First-principles data

formula & symmetry & case & method & remark & result \\
\hline
NaCaSi2 & Cmcm & - & DFT-r2SCAN & - & bulk modulus K 35 GPa \\
monoclinic C$_{12}$H$_{15}$BN$_2$ & No. 11 & - & r²SCAN+rVV10 & - & energy separation between the two highest valence bands 0.08 eV \\
rhombohedral CaPd$_2$Zn & No. 166 & - & DFT-r2SCAN & - & magnitude of the Pd quadrupole coupling constant 132 MHz; highest-frequency Pd NQR line 39.7 MHz; main component V$_{zz}$ of the EFG tensor at Zn 7.31 ×10²¹ V/m²; η of the EFG at Zn 0.00; magnitude of the Zn quadrupole coupling constant 21.6 MHz; highest-frequency Zn NQR line 6.47 MHz \\
monoclinic Li$_4$Cu$_3$O$_6$ & No. 8 & - & DFT-HSE06 & - & computed band gap E$_g$ 0.4 eV \\
Al2S2IBr & Cm & - & r²SCAN+rVV10 & - & d$_{NN}$(Al–Br) 2.26 Å; d$_{NN}$(Al–S) 2.31 Å; d$_{NN}$(Al–I) 2.47 Å \\
cubic LiScPtAl & No. 216 & - & DFT-r2SCAN & - & Fermi-level density of states g(E$_F$) in the presence of SOC 0.69 per eV per atom; E$_{coh}$ (SOC) 4.52 eV atom⁻¹ \\
herbertsmithite (Cu$_3$Zn(OH)$_6$Cl$_2$) & - & 300 K & DFT-r2SCAN & - & cubic force at classical thermal amplitudes (% of harmonic) 20; Γ$_{4ph}$ as a percentage of Γ$_{total}$ for heat-carrying phonons 14 \\
tetragonal Au$_2$PtIn & No. 123 & - & DFT-r2SCAN & - & average partial charge on gold by Bader partitioning -0.27 e; average partial charge on platinum by Bader partitioning -0.47 e; average partial charge on indium by Bader partitioning 1.01 e \\
6H-SiC & No. 186 & vacancy on the C sublattice, Wyckoff site 2b, x = 1/3, y = 2/3, z = 0.04 & DFT-HSE06 & further charges may be stable & full width at half maximum of the emission band at room temperature for hole capture at charge +1 0.51 eV \\
scheelite-type SrCrO$_4$ & - & 600 K & DFT-r2SCAN & - & intragrain lattice thermal conductivity along a for a grain size of 100 nm 1.6 W m-1 K-1; b-axis lattice thermal conductivity of a single 100 nm grain 1.6 W m-1 K-1; intragrain lattice thermal conductivity along c for a grain size of 100 nm 1.2 W m-1 K-1 \\
tetragonal HfTiTe$_4$ & No. 119 & - & DFT-PBEsol & - & bulk modulus K 37 GPa \\
MgCdO2 & Cm & Mg vacancy, site 2a at 0 0 0, in the growth that favours it most & r²SCAN with HSE06 band edges & further charges may be stable & defect formation energy at the valence band maximum (q = +4) 4.18 eV; defect formation energy at the valence band maximum (q = +2) 3.46 eV; defect formation energy at the valence band maximum (q = +1) 4.15 eV; defect formation energy at the valence band maximum (q = 0) 5.08 eV; defect formation energy at the valence band maximum (q = -1) 5.44 eV; defect formation energy at the valence band maximum (q = -2) 7.40 eV \\
K3In4Br8 & C2/m & - & r²SCAN+rVV10 & - & atomic volume 37 Å3/atom \\
orthorhombic CuGa$_2$AsSe$_2$ & No. 36 & - & r²SCAN shifted to the HSE06 gap & - & long-wavelength refractive index 3.29; electronic part of the relative permittivity (ε$_{el}$) 10.8; real part of the complex refractive index at 589 nm 3.60; birefringence in the long-wavelength limit 0.282; optical anisotropy Δn (589 nm) 0.205; optical absorption edge at 1 μm⁻¹ (direct transitions only) 0.91 eV \\
rhodium(001)/fluorite-type calcium fluoride (110) stack & - & - & r²SCAN+rVV10 & this method failed a lab check: a work of adhesion's change between two substrates & interfacial work of separation 0.71 J/m2; W$_{adh}$ (upper limit 2 × metal surface energy) 0.71 J/m2; wetting angle θ 140 ° \\
monolayer PdSe2 on Au(111) & - & - & r²SCAN+rVV10 & - & unrelaxed work of separation W$_{sep}$ 0.803 J/m2; equilibrium interlayer distance d$_{eq}$ 2.54 Å; WF of the contact 5.30 eV; vacuum level with the sheet relative to that without it -0.588 eV \\
La16Ni8O33 & I-4 & - & DFT-r2SCAN & - & G 69 GPa; Young's modulus of elasticity 175 GPa \\
monoclinic Ga$_2$BiSbS$_4$ & No. 3 & - & DFT-HSE06 & - & ΔE$_f$ -0.4 eV atom⁻¹ \\
orthorhombic Fe$_4$CoPt$_3$B$_4$ & No. 38 & - & SOGGA & - & net magnetization 0.9 μ_B/atom \\
Zn4SSeTe2 & R3m & - & DFT-HSE06 & - & computed widest DOS gap near the Fermi level E$_F$ 1.262 eV; computed E$_{LUMO}$ − E$_{HOMO}$ 1.262 eV \\
orthorhombic Zn$_2$Cl$_3$Br & No. 25 & - & r²SCAN+D3(BJ) & doubtful & harmonic average of the effective mass of holes over crystal directions 1.396 mₑ \\
monoclinic C$_8$H$_8$N$_6$NiS$_2$ & No. 14 & - & r²SCAN+rVV10 shifted to the HSE06 gap & - & long-wavelength refractive index 1.83; electronic part of the relative permittivity (ε$_{el}$) 3.33; real part of the complex refractive index at 589 nm 1.87; birefringence in the long-wavelength limit 0.340; optical anisotropy Δn (589 nm) 0.371; Abbe no. 29 \\
SmScSi & I4/mmm & - & DFT-r2SCAN & - & ΔE$_f$ -0.7 eV atom⁻¹ \\
tetragonal Fe$_3$Co & No. 123 & - & DFT-r2SCAN & - & volume dependence of the magnetic moment, ∂ln m/∂ln V 0.47 \\